Crystal; Space group; Method; Result
In₃AlP₃As; Cm; PBEsol; "unit-cell volume 394.5 Å³; number of atoms in the cell 16; volume per atom 24.65 Å³"
rock-salt RbBr; Fm3̄m; HSEsol; "unit-cell volume 320.5 Å³; number of atoms in the cell 8"
Mg₂CdZnTe₄; P4̄m2; PET-OMat-S+D3(BJ) (machine-learned potential); "unit-cell volume 257.7 Å³; number of atoms in the cell 8"
Gd₅C₂Cl₉; P2₁/c; r²SCAN+rVV10; "unit-cell volume (Z = 4) 1628 Å³; volume per atom 25.43 Å³"